RhNb$_{4}$Ti$_{4}$ (I4/mmm) was studied in r²SCAN, where its quadrupole coupling size (Nb) equals 17.1 MHz, its highest NQR line (Nb) equals 2.84 MHz, its field gradient Vzz (Rh) equals 7.87 ×10²¹ V/m² and its field gradient's asymmetry (Rh) equals 0.00. Within r²SCAN, InPt$_{5}$As (P4/mmm) is found to have a states at Fermi level with spin-orbit coupling of 0.14 per eV per atom. MoP(10$\bar{1}$1) [P$\bar{6}$m2] deposited on Mg$_{3}$NF$_{3}$(100) [Pm$\bar{3}$m] was studied in r2SCAN+rVV10, where its shortest distance across equals 2.27 Å and its interface dipole equals 1.32 eV. Within r2SCAN+U+rVV10, Mn$_{3}$I$_{7}$Br (P3m1) is found to have a sizes of spin moments (with spin-orbit coupling, Mn) of 4.44 μB and a net spin moment (with spin-orbit coupling) of 13.40 μB per formula unit. CoCuBi$_{2}$O$_{6}$ (C2/c) was studied in r2SCAN+U+rVV10, where its volume equals 12.3 Å³/atom. Bi$_{2}$Y$_{4}$S$_{9}$ (P$\bar{3}$c1) was studied in r2SCAN+rVV10, where its electron mass (in the ab plane) equals 1.7 m_e and its electron mass (along c) equals 1.8 m_e. Within r2SCAN shifted to the HSE06 gap, ReNaRb$_{2}$O$_{4}$ (I$\bar{4}$) is found to have a refractive index at 589 nm (across c) of 1.93 and a refractive index at 589 nm (along c) of 1.85. Within r²SCAN, RhCaKH$_{6}$ (F$\bar{4}$3m) is found to have a bulk modulus of 39 GPa. PuRb$_{2}$O$_{4}$ (I4/mmm) was studied in r²SCAN, where its electron mass (in the ab plane) equals 2.7 m_e. Ga on the Se site in Ga$_{2}$BaSe$_{4}$ (Cccm) (Wyckoff 8k, (x, y, z) = (0.25, 0.25, 0.16), lowest defect E$_{f}$ over the allowed chemical potential range) was studied in r2SCAN+rVV10 with HSE06 band edges (remark: further charges may be stable), where its formation energy with Fermi level at valence band top (charge -3) equals 10.60 eV. CsTlZnCl4 (P21/m) was studied in r2SCAN+rVV10, where its electron density of states mass equals 1.7 m_e, its effective density of conduction states at 300 K equals 5.4e+19 per cm³, its distance to the next conduction band equals 0.19 eV, its hole mass equals 1.5 m_e, its hole density of states mass equals 2.3 m_e and its effective density of valence states at 300 K equals 8.6e+19 per cm³. Within r²SCAN, CaPtGa6 (P4/mmm) is found to have a shear modulus of 27.3 GPa, a Young's modulus of 73.6 GPa, a Poisson ratio of 0.35, a density of 7.22 g/cm³, a hydrostatic bulk modulus of 80.0 GPa and a universal anisotropy index of 0.29.